Crystal  Space group  Method  Result
Ti₂MoCd  Cmmm  r2SCAN+rVV10  volume of the unit cell (Z = 2) 137.0 Å³; volume per atom 17.13 Å³
AcRhH6  R-3m  HSE06  volume of the unit cell (hexagonal axes, 24 atoms) 239.9 Å³
TiIn₃  I4/mmm  r2SCAN+SOC  volume of the unit cell (8 atoms) 167.9 Å³
V₆CoRh  Pm3̄  r²SCAN  volume of the unit cell 103.2 Å³; number of atoms in the cell 8
YVN2  R-3m  SG4  volume of the unit cell (hexagonal axes) 130.2 Å³; number of formula units Z 3
Fe₄BP₂  I4/mcm  r²SCAN  volume of the unit cell 306.0 Å³; number of formula units Z 4; volume per atom 10.93 Å³
BaMg₁₀Ag₂  Fmmm  r²SCAN  volume of the unit cell (Z = 4) 1238 Å³; volume per atom 23.81 Å³
NaAgTe  P6₃/mmc  SevenNet-0 (machine-learned potential)  volume of the unit cell (6 atoms) 165.0 Å³
KGeSiH  P3m1  r²SCAN  volume of the unit cell 166.4 Å³; number of formula units Z 2
Ra₂PbPoO₆  C2/m  HSE06  volume of the unit cell 333.8 Å³; number of formula units Z 2
PrSeS  P2₁/c  r²SCAN  volume of the unit cell (Z = 4) 291.8 Å³; volume per atom 24.32 Å³
MoN₂  P6̄m2  r²SCAN  volume of the unit cell (3 atoms) 28.35 Å³
TiO₂(B)  -  r2SCAN+U  volume of the unit cell (Z = 8) 286.8 Å³; volume per atom 11.95 Å³
MgCaZn₃O₅  Imm2  PBEsol  volume of the unit cell (Z = 2) 255.9 Å³
LiAuS₂  C2/c  PBE  volume of the unit cell (16 atoms) 325.4 Å³; volume per atom 20.33 Å³
CsLaAu₂As₂  P6₃/mmc  r²SCAN  volume of the unit cell (Z = 2) 335.9 Å³